1. Pd2AuBi2 in Immm: r²SCAN width of hyperbolic range 0.00 eV, mean interband ε2 from 800 to 2500 nm 44
2. Fe3ScGe2 in P63/mmc: r²SCAN width of hyperbolic range 0.00 eV, mean interband ε2 from 800 to 2500 nm 34
3. InAu2Ba2 in P4/mbm: r²SCAN width of hyperbolic range 0.00 eV, mean interband ε2 from 800 to 2500 nm 27
4. Sr2Pd2Cu in Immm: r²SCAN width of hyperbolic range 0.00 eV, mean interband ε2 from 800 to 2500 nm 21
5. Rh3ZrY2 in P-3m1: r²SCAN width of hyperbolic range 0.00 eV, mean interband ε2 from 800 to 2500 nm 30
6. Pd4LaSb2 in P42/mnm: r²SCAN width of hyperbolic range 0.00 eV, mean interband ε2 from 800 to 2500 nm 32
7. AuNi2Sc6 in Immm: r²SCAN width of hyperbolic range 0.00 eV, mean interband ε2 from 800 to 2500 nm 37
8. Y4GeS3 in R-3m: r²SCAN width of hyperbolic range 0.22 eV, mean interband ε2 from 800 to 2500 nm 20
9. La8Cu2In in C2/m: r²SCAN width of hyperbolic range 0.00 eV, mean interband ε2 from 800 to 2500 nm 54
10. NiPd2Bi4 in C2/m: r²SCAN width of hyperbolic range 0.00 eV, mean interband ε2 from 800 to 2500 nm 60